r2SCAN gives indium orthovanadate [I4<sub>1</sub>/amd, tetragonal] a unit-cell volume of 293.3 Å³, a number of atoms in the cell of 24 and a volume per atom of 12.22 Å³.
r²SCAN+U predicts that FeTiMoO<sub>6</sub> [P4<sub>2</sub>nm, tetragonal] has a volume of the unit cell of 195.5 Å³, a number of atoms in the cell of 18 and a volume per atom of 10.86 Å³.
r2SCAN gives BaB2C2 [P4/mbm] a volume of the unit cell (10 atoms) of 133.0 Å³.
r2SCAN gives Fe7Ir6Sb7 [R3] a cell volume V (hexagonal axes, Z = 3) of 1130 Å³.
HSE06 predicts that Ti4Zn [I4/mmm] (remark: doubtful: it relaxed to a cell whose proportions differ from the given one's by over 8%) has a cell volume V of 166.6 Å³ and a number of atoms in the cell of 10.
PBE+rVV10L predicts that A15 Nb<sub>3</sub>Ga [Pm-3n, cubic] has a cell volume of 137.4 Å³ and a number of formula units Z of 2.
r2SCAN predicts that Nb<sub>3</sub>IrRu<sub>2</sub> [P4/mmm, tetragonal] has a unit cell volume of 95.40 Å³, a number of formula units Z of 1 and a volume per atom of 15.90 Å³.
r²SCAN+rVV10 gives Pb2PtBr6 [P21/c] a unit-cell volume of 526.1 Å³ and a number of atoms in the cell of 18.
PBEsol gives NbTi<sub>2</sub> [Fd-3m, cubic] a unit cell volume (Z = 8) of 405.5 Å³.
PBE gives CsLi3S2 [P-3m1] a unit cell volume (6 atoms) of 201.8 Å³.
LDA predicts that ordered PbSe<sub>0.8</sub>Te<sub>0.2</sub> [I4/mmm, tetragonal] has a unit cell volume (20 atoms) of 562.2 Å³ and a volume per atom of 28.11 Å³.
PBEsol predicts that B2 ScAg has a unit cell volume (2 atoms) of 38.67 Å³.
r2SCAN predicts that TaPd<sub>3</sub>Zn<sub>2</sub> [P4/mmm, tetragonal] has a conventional cell volume (6 atoms) of 87.72 Å³.
PBEsol predicts that Hf4PtPd [P4/mmm] has a volume of the unit cell of 113.0 Å³ and a number of atoms in the cell of 6.
r2SCAN predicts that Sc<sub>2</sub>SbS [R-3m, rhombohedral] has a conventional cell volume (hexagonal axes) of 255.6 Å³ and a number of atoms in the cell of 12.
r2SCAN gives ordered Mg<sub>0.25</sub>Cd<sub>0.75</sub>Se [P-43m, cubic] a unit-cell volume (8 atoms) of 225.5 Å³.
r2SCAN gives MgMn<sub>6</sub>P<sub>4</sub> [P-6m2, hexagonal] a cell volume (11 atoms) of 141.1 Å³ and a volume per atom of 12.83 Å³.
r²SCAN+U+rVV10 predicts that Ag3Fe2Br8 [C2/m] has a unit cell volume of 705.9 Å³, a number of atoms in the cell of 26 and a volume per atom of 27.15 Å³.
HSE06 predicts that BaTl<sub>2</sub>Mo<sub>2</sub>O<sub>8</sub> [R-3m, rhombohedral] has a cell volume (hexagonal axes) of 724.7 Å³, a number of formula units Z of 3 and a volume per atom of 18.58 Å³.
r2SCAN predicts that Cu<sub>3</sub>O<sub>2</sub>(BO<sub>3</sub>) [P2<sub>1</sub>/c, monoclinic] has a unit-cell volume of 361.1 Å³, a number of formula units Z of 4 and a volume per atom of 10.03 Å³.
MACE-MPA-0 (machine-learned potential) gives CuPt-ordered In<sub>0.5</sub>Ga<sub>0.5</sub>Sb a cell volume V (hexagonal axes) of 395.6 Å³ and a number of atoms in the cell of 12.
TM gives BaB<sub>2</sub>GeO<sub>6</sub> [R-3, rhombohedral] a volume of the unit cell (hexagonal axes, Z = 3) of 352.7 Å³ and a volume per atom of 11.76 Å³.
PET-OMat-S (machine-learned potential) gives silver indium disulfide [P3m1, trigonal] a cell volume V of 102.1 Å³ and a number of atoms in the cell of 4.
r2SCAN predicts that BaIn<sub>2</sub>ZrSe<sub>6</sub> [R-3m, rhombohedral] has a cell volume (hexagonal axes, 30 atoms) of 852.6 Å³.
PBEsol predicts that monoclinic HfMoW2O10 [Cm] has a cell volume V (Z = 2) of 380.4 Å³.
GFN1-xTB (tight binding) gives W<sub>3</sub>S<sub>5</sub>Se [P3m1, trigonal] (remark: doubtful: it relaxed to a cell whose proportions differ from the given one's by over 8%) a volume of the conventional unit cell of 154.4 Å³, a number of formula units Z of 1 and a volume per atom of 17.16 Å³.
PBE predicts that Ga2Te2Se [Cc] has a conventional cell volume (Z = 4) of 630.1 Å³.
PBEsol gives CuIn [P6<sub>3</sub>/mmc, hexagonal] a unit-cell volume of 73.00 Å³, a number of atoms in the cell of 4 and a volume per atom of 18.25 Å³.
rigid-ion Morse (force field) predicts that CaZrSiGeO<sub>7</sub> [P1, triclinic] has a unit cell volume of 144.4 Å³ and a number of atoms in the cell of 11.
PET-OMAD-S (machine-learned potential) gives Rh<sub>2</sub>CuGe [Fm-3m, cubic] a unit cell volume (16 atoms) of 205.8 Å³.
r²SCAN+rVV10 predicts that Cs<sub>2</sub>NpBr<sub>4</sub>Cl<sub>2</sub> [C2/m, monoclinic] has a volume of the conventional unit cell (Z = 2) of 628.0 Å³.
PBEsol gives vanadium(II) sulfide [Pnma, orthorhombic] a cell volume V (8 atoms) of 103.9 Å³.